DFT results

RbLiSnSe₂ (rubidium lithium tin selenide) (C2/m, #12) / r²SCAN+rVV10 / energy above the hull (EAH): 26 meV per atom / energy of cohesion: 3.32 eV atom⁻¹ / theoretical density: 4.24 g/cm³ / E_form (SOC): -1.049 eV atom⁻¹
FrAu3S2 (P-3m1) / r²SCAN+rVV10 / energy above the hull (EAH): 0.0 meV per atom / theoretical density: 8.53 g/cm³ / E_form (SOC): -0.483 eV atom⁻¹
CdInPuCl₆ (cadmium indium plutonium chloride) (P3̄1c, #163) / r²SCAN+U / energy above the hull (EAH): 38 meV per atom / theoretical density: 3.92 g/cm³
GdHoCu₂O₄ (gadolinium holmium copper oxide) (P3̄m1, #164) / r2SCAN meta-GGA (remark: 4f levels left out) / energy above the hull (EAH): 27 meV per atom / theoretical density: 6.87 g/cm³ / net moment μ_net not counting the holmium 4f electrons: 0.00 μB per formula unit
AcO₆SbSn (P3̄1c, #163) / r2SCAN meta-GGA / energy above the hull (EAH): 0.0 meV per atom / energy of cohesion: 5.30 eV atom⁻¹ / theoretical density: 6.95 g/cm³ / E_form (SOC): -2.365 eV atom⁻¹
Fr₂PtP₂ (francium platinum phosphide) (Cmcm, #63) / r²SCAN+rVV10 / energy above the hull (EAH): 0.0 meV per atom / theoretical density: 7.15 g/cm³ / E_form (SOC): -0.620 eV atom⁻¹
GdCuSnSe₃ (gadolinium copper tin selenide) (Cmcm, #63) / r2SCAN meta-GGA / energy above the hull (EAH): 43 meV per atom / energy of cohesion: 4.18 eV atom⁻¹ / theoretical density: 6.60 g/cm³ / E_form (SOC): -1.048 eV atom⁻¹
NH4VP2O7 (P21/c) / r²SCAN+U / energy above the hull (EAH): 0.0 meV per atom / theoretical density: 2.68 g/cm³
BaSrAg₂H₆ (barium strontium silver hydride) (C2/c, #15) / r2SCAN meta-GGA / energy above the hull (EAH): 62 meV per atom / energy of cohesion: 2.69 eV atom⁻¹ / theoretical density: 4.79 g/cm³
Ba₂Cu₂Cd₂S₅ (barium copper cadmium sulfide) (C2/m, #12) / r2SCAN meta-GGA / energy above the hull (EAH): 9 meV per atom / energy of cohesion: 3.86 eV atom⁻¹ / theoretical density: 5.13 g/cm³
UIBr2 (Cmcm) / r²SCAN+rVV10 / energy above the hull (EAH): 9 meV per atom / energy of cohesion: 4.20 eV atom⁻¹ / theoretical density: 6.73 g/cm³ / E_form (SOC): -1.542 eV atom⁻¹
PbCuCoF₆ (lead copper cobalt fluoride) (C2/c, #15) / r²SCAN+U / energy above the hull (EAH): 38 meV per atom / theoretical density: 5.63 g/cm³ / E_form (SOC): -2.188 eV atom⁻¹